PuAgBr5 (C2/c) by r2SCAN+rVV10 shifted to the HSE06 gap -> n∞ 2.22, optical permittivity ε_opt 4.94, 589 nm refractive index 2.23, static electronic birefringence 0.166, Δn at 589 nm 0.170, direct absorption onset at α = 1 μm⁻¹ 1.30 eV
ZrNd3Na3Se8 (R-3m) by r2SCAN+rVV10 shifted to the HSE06 gap -> n∞ 2.48, optical permittivity ε_opt 6.17, 589 nm refractive index 2.76, static electronic birefringence 0.214, Δn at 589 nm 0.338, direct absorption onset at α = 1 μm⁻¹ 2.41 eV
Rb3SmB2O6 (P-3m1) by r2SCAN shifted to the HSE06 gap -> n∞ 1.65, optical permittivity ε_opt 2.72, 589 nm refractive index 1.67, static electronic birefringence 0.042, Δn at 589 nm 0.045, Abbe number Vd 54
β-Zn3P2O8 by r2SCAN shifted to the HSE06 gap -> n∞ 1.67, optical permittivity ε_opt 2.81, 589 nm refractive index 1.69, static electronic birefringence 0.023, Δn at 589 nm 0.024, Abbe number Vd 68
PtCuSr3O6 (C2/c) by r2SCAN shifted to the HSE06 gap -> n∞ 2.04, optical permittivity ε_opt 4.17, 589 nm refractive index 2.10, static electronic birefringence 0.132, Δn at 589 nm 0.164, Abbe number Vd 23
BiRbSeS (R3m) by r2SCAN+rVV10 shifted to the HSE06 gap -> n∞ 2.83, optical permittivity ε_opt 8.00, 589 nm refractive index 3.24, static electronic birefringence 0.240, Δn at 589 nm 0.409, direct absorption onset at α = 1 μm⁻¹ 2.48 eV
NpHgPbCl6 (P-31c) by r2SCAN+rVV10 shifted to the HSE06 gap -> n∞ 2.00, optical permittivity ε_opt 3.98, 589 nm refractive index 1.86, static electronic birefringence 0.037, Δn at 589 nm 0.072, direct absorption onset at α = 1 μm⁻¹ 1.45 eV
Ag2CaBaAs2 (P-3m1) by r2SCAN+rVV10 shifted to the HSE06 gap -> n∞ 3.57, optical permittivity ε_opt 12.7, 589 nm refractive index 4.12, static electronic birefringence 0.554, Δn at 589 nm 0.237, direct absorption onset at α = 1 μm⁻¹ 0.61 eV
VRb3O3Se (R3c) by r2SCAN+rVV10 shifted to the HSE06 gap -> n∞ 1.82, optical permittivity ε_opt 3.31, 589 nm refractive index 1.88, static electronic birefringence 0.064, Δn at 589 nm 0.099, Abbe number Vd 20
Na2AcIrH8 (P-3m1) by r2SCAN shifted to the HSE06 gap -> n∞ 2.06, optical permittivity ε_opt 4.26, 589 nm refractive index 2.15, static electronic birefringence 0.078, Δn at 589 nm 0.074, Abbe number Vd 17
K2Ti(BO3)2 (R-3m) by r2SCAN shifted to the HSE06 gap -> n∞ 1.83, optical permittivity ε_opt 3.37, 589 nm refractive index 1.88, static electronic birefringence 0.133, Δn at 589 nm 0.150, Abbe number Vd 25
MnBaLiO3 (Cmcm) by r2SCAN+U shifted to the HSE06 gap -> n∞ 1.98, optical permittivity ε_opt 3.93, 589 nm refractive index 2.03, static electronic birefringence 0.173, Δn at 589 nm 0.200, Abbe number Vd 28
TiPuO3Cl (C2/m) by r2SCAN shifted to the HSE06 gap -> n∞ 2.14, optical permittivity ε_opt 4.59, 589 nm refractive index 2.28, static electronic birefringence 0.078, Δn at 589 nm 0.144, direct absorption onset at α = 1 μm⁻¹ 2.57 eV
InAgLa2Se5 (Cmc21) by r2SCAN+rVV10 shifted to the HSE06 gap -> n∞ 2.95, optical permittivity ε_opt 8.69, 589 nm refractive index 3.49, static electronic birefringence 0.054, Δn at 589 nm 0.142, direct absorption onset at α = 1 μm⁻¹ 1.96 eV
MnRb2HCl6 (I4/mmm) by r2SCAN+U+rVV10 shifted to the HSE06 gap -> n∞ 1.85, optical permittivity ε_opt 3.43, 589 nm refractive index 1.96, static electronic birefringence 0.087, Δn at 589 nm 0.184, direct absorption onset at α = 1 μm⁻¹ 2.65 eV
NiHgMgF6 (P-31c) by r2SCAN+U shifted to the HSE06 gap -> n∞ 1.57, optical permittivity ε_opt 2.46, 589 nm refractive index 1.59, static electronic birefringence 0.005, Δn at 589 nm 0.005, Abbe number Vd 42
Bi2PdK2 (Cmcm) by r2SCAN+rVV10 shifted to the HSE06 gap -> n∞ 3.83, optical permittivity ε_opt 14.7, 589 nm refractive index 2.95, static electronic birefringence 1.242, Δn at 589 nm 0.404, direct absorption onset at α = 1 μm⁻¹ 0.91 eV
NaAuI2 (R-3m) by r2SCAN+rVV10 shifted to the HSE06 gap -> n∞ 1.92, optical permittivity ε_opt 3.67, 589 nm refractive index 1.98, static electronic birefringence 0.387, Δn at 589 nm 0.439, Abbe number Vd 21
VClF (C2/m) by r2SCAN+U+rVV10 shifted to the HSE06 gap -> n∞ 1.76, optical permittivity ε_opt 3.10, 589 nm refractive index 1.79, static electronic birefringence 0.056, Δn at 589 nm 0.064, Abbe number Vd 43
Cr8FeZn3Se16 (R3m) by r2SCAN shifted to the HSE06 gap -> n∞ 2.98, optical permittivity ε_opt 8.88, 589 nm refractive index 3.32, static electronic birefringence 0.107, Δn at 589 nm 0.377, direct absorption onset at α = 1 μm⁻¹ 1.42 eV
V2MgO2F6 (C2) by r2SCAN+U shifted to the HSE06 gap -> n∞ 1.74, optical permittivity ε_opt 3.02, 589 nm refractive index 1.80, static electronic birefringence 0.277, Δn at 589 nm 0.339, Abbe number Vd 14
K7Nb(SO4)6 (R-3) by r2SCAN shifted to the HSE06 gap -> n∞ 1.58, optical permittivity ε_opt 2.51, 589 nm refractive index 1.61, static electronic birefringence 0.004, Δn at 589 nm 0.006, Abbe number Vd 33
SrPdP6 (C2/m) by r2SCAN shifted to the HSE06 gap -> n∞ 3.60, optical permittivity ε_opt 13.0, 589 nm refractive index 3.20, static electronic birefringence 1.013, Δn at 589 nm 0.952, direct absorption onset at α = 1 μm⁻¹ 0.79 eV
orthorhombic EuF3 by r2SCAN shifted to the HSE06 gap -> n∞ 1.58, optical permittivity ε_opt 2.49, 589 nm refractive index 1.59, static electronic birefringence 0.020, Δn at 589 nm 0.021, Abbe number Vd 75; vs experiment: refractive index 1.59 (at 589 nm)
MgAs2Se4 (C2/m) by r2SCAN shifted to the HSE06 gap -> n∞ 3.93, optical permittivity ε_opt 15.4, 589 nm refractive index 5.19, static electronic birefringence 0.484, Δn at 589 nm 1.656, direct absorption onset at α = 1 μm⁻¹ 1.51 eV
HoDy3Cs4Se8 (R-3m) by r2SCAN+rVV10 shifted to the HSE06 gap -> n∞ 2.29, optical permittivity ε_opt 5.25, 589 nm refractive index 2.44, static electronic birefringence 0.069, Δn at 589 nm 0.098, direct absorption onset at α = 1 μm⁻¹ 3.28 eV
Rb2GaVF6 (R-3m) by r2SCAN+U shifted to the HSE06 gap -> n∞ 1.59, optical permittivity ε_opt 2.53, 589 nm refractive index 1.61, Abbe number Vd 38, direct absorption onset at α = 1 μm⁻¹ 5.47 eV, theoretical onset–gap separation (E_onset − E_gap) 1.83 eV
MgBiIO6 (P312) by r2SCAN shifted to the HSE06 gap + SOC -> n∞ 2.14, optical permittivity ε_opt 4.60, 589 nm refractive index 2.26, static electronic birefringence 0.027, Δn at 589 nm 0.032, direct absorption onset at α = 1 μm⁻¹ 2.66 eV
Cs3Br2Cl (Immm) by r2SCAN+rVV10 shifted to the HSE06 gap -> n∞ 1.61, optical permittivity ε_opt 2.59, 589 nm refractive index 1.63, static electronic birefringence 0.001, Δn at 589 nm 0.001, Abbe number Vd 40
Rh5Ba6O15 (R32) by r2SCAN shifted to the HSE06 gap -> n∞ 2.66, optical permittivity ε_opt 7.08, static electronic birefringence 1.186, Δn at 589 nm 0.094, direct absorption onset at α = 1 μm⁻¹ 1.64 eV, theoretical onset–gap separation (E_onset − E_gap) 0.09 eV
ScHfWO6 (P42nm) by r2SCAN+U shifted to the HSE06 gap -> n∞ 2.25, optical permittivity ε_opt 5.06, 589 nm refractive index 2.38, static electronic birefringence 0.047, Δn at 589 nm 0.076, direct absorption onset at α = 1 μm⁻¹ 2.14 eV
SnThIn2Te4 (P2/m) by r2SCAN+rVV10 shifted to the HSE06 gap -> n∞ 3.91, optical permittivity ε_opt 15.3, 589 nm refractive index 4.64, static electronic birefringence 0.195, Δn at 589 nm 0.828, direct absorption onset at α = 1 μm⁻¹ 1.20 eV